First-principles data

We ran r²SCAN+rVV10 on In2GaBi (P21/m) and found that its mean Bader basin volume (In) is 25.3 Å³, its mean Bader basin volume (Ga) is 21.2 Å³ and its mean Bader basin volume (Bi) is 31.4 Å³. We ran DFT (r2SCAN) on ZnAgPtMg (F-43m, #216) and found that its mean Bader basin volume (Mg) is 5.3 Å³, its mean Bader basin volume (Pt) is 25.3 Å³, its mean Bader basin volume (Ag) is 19.0 Å³ and its mean Bader basin volume (Zn) is 12.5 Å³. We ran r²SCAN+rVV10 on C13H14BrNO4 (C2, #5) and found that its mean Bader basin volume (C) is 9.4 Å³, its mean Bader basin volume (H) is 6.1 Å³, its mean Bader basin volume (O) is 17.0 Å³, its mean Bader basin volume (N) is 7.2 Å³ and its mean Bader basin volume (Br) is 37.2 Å³. We ran DFT (r2SCAN) on Na2BaSi2O6 (P21) and found that its mean Bader basin volume (Na) is 8.7 Å³, its mean Bader basin volume (Ba) is 25.2 Å³, its mean Bader basin volume (Si) is 2.8 Å³ and its mean Bader basin volume (O) is 17.7 Å³.